Calculated properties

Formula & Space group & Case & Functional & Remark & Result & lab value \\
\hline
CaP4O11 & P21/c & (10-1) surface, ending in half a plane of O over half a plane of O and PO, from the bulk band edges & DFT-r2SCAN & - & surface ionization potential (IP) 8.94 eV & - \\
barium tin sulfide (Ba2SnS4) & P21/c & mobile electrons & HSE06+SOC & - & maximum S²σ/τ at 300 K 2.7 ×10¹⁰ W/(m K² s); maximum S²σ/τ at 600 K 6.9 ×10¹⁰ W/(m K² s); maximum S²σ/τ at 900 K 11 ×10¹⁰ W/(m K² s) & - \\
GeTe2 & P21/c & P = 3 GPa & HSE12 & - & theoretical Eg 0.00 eV & GeTe2 (phase not stated): optical gap = 0.84 eV (film, annealed at 60 °C, partly crystallised, Tauc plot) \\
La2RuAgZn intermetallic & P21/m & - & DFT-r2SCAN & - & La 5d contribution to N(EF) in states per eV per La atom 0.81; La 4f contribution to N(EF) in states per eV per La atom 0.087; Ru 4d contribution to N(EF) in states per eV per Ru atom 0.50; Ag 4d contribution to N(EF) in states per eV per Ag atom 0.036; Zn 3d contribution to N(EF) in states per eV per Zn atom 0.009 & - \\
copper zinc fluoride (CuZnF5) & P21/c & - & r2SCAN and HSE06 & - & maximum polar-mode LO frequency ωLO 642 cm^-1 & - \\
ZrNbAl2 intermetallic & Pnma & - & DFT-r2SCAN & metallic, and in good metals electrons carry most of the heat & ratio of bulk modulus to shear modulus 1.81; longitudinal wave velocity 6.28 km s⁻¹; shear wave velocity 3.54 km s⁻¹; Debye sound velocity vD 3.94 km s⁻¹; ΘD 444 K; minimum lattice thermal conductivity 1.1 W/m-K & - \\
yttrium rhenium oxide (Y5Re2O12) & C2/m & - & DFT-r2SCAN & - & depth of the opposite-spin VBM below the overall VBM 0.30 eV; width of the fully spin-polarized energy window above the CBM 0.20 eV & - \\
Cmcm BaPdS2(010) on P42/mnm TiO2(101) & - & - & r2SCAN+rVV10 & - & W_sep 0.58 J/m2; shortest film–substrate distance 2.63 Å; interface dipole Δ -1.32 eV & - \\
normal spinel Mg2SnO4 & Fd-3m & - & DFT-HSE06 & - & high-frequency dielectric constant ε∞ 3.36; refractive index 1.83; birefringence δ 0.000; reflectance in the transparent region below the gap 0.086; electronic polarisability 8.27 Å³ per formula unit & - \\
CaTiTeO6 & P312 & - & r2SCAN shifted to the HSE06 gap & - & long-wavelength index of refraction 1.94; high-frequency dielectric constant ε∞ 3.78; refractive index at 589 nm 1.99; zero-frequency electronic birefringence Δn(0) 0.132; Δn(589 nm) 0.147; Abbe's number 30 & - \\
Nd5Ge3C & P63/mcm & - & DFT-r2SCAN & - & Nd 5d contribution to N(EF) in states per eV per Nd atom 0.85; Ge 4s contribution to N(EF) in states per eV per Ge atom 0.007; Ge 4p contribution to N(EF) in states per eV per Ge atom 0.95; C 2p contribution to N(EF) in states per eV per C atom 0.95 & - \\
Sc4Sb2AsP & P2/m & - & DFT-r2SCAN & - & compression modulus 83 GPa & - \\